DFT results

## monoclinic Y2Sc4Si6O21 [P21/c]
DFT (r2SCAN) results
cell volume (66 atoms): 782.1 Å³

## monoclinic Y3Sc2InN6 [Cm]
DFT (PBEsol) results
cell volume (Z = 2): 311.8 Å³

## ScZrS2 [P63/mmc]
DFT (PBEsol) results
cell volume (8 atoms): 137.0 Å³
volume per atom: 17.13 Å³

## monoclinic LaNiAl [C2/m]
SevenNet-l3i5 (machine-learned potential) results
cell volume (Z = 4): 253.3 Å³
volume per atom: 21.11 Å³

## Al5P4As [I-4]
DFT (PBEsol) results
cell volume: 418.1 Å³
number of formula units Z: 2
volume per atom: 20.91 Å³

## monoclinic Ba2LaNbO6 [C2/m]
DFT (r2SCAN) results
cell volume (Z = 2): 323.7 Å³

## tetragonal Ti3Cu2 [I4/mmm]
PET-OMAD-S (machine-learned potential) results
cell volume: 143.8 Å³
number of formula units Z: 2

## rhombohedral Pb2SBr2 [R-3m]
DFT (LDA) results
cell volume (hexagonal axes, Z = 3): 433.9 Å³

## Au4Ag5Sn3 [P3m1]
DFT (PBEsol) results
cell volume: 222.6 Å³
number of atoms in the cell: 12

## orthorhombic AlAsO4 [Cmmm]
SevenNet-l3i5 (machine-learned potential) results
cell volume: 111.8 Å³
number of atoms in the cell: 12

## PbSi3C2Ge2 [P3m1]
GFN1-xTB (tight binding) results
cell volume (Z = 1): 145.1 Å³

## hexagonal MoReS2Se2 [P-6m2]
PBE+D3(BJ) results
cell volume: 108.0 Å³
number of atoms in the cell: 6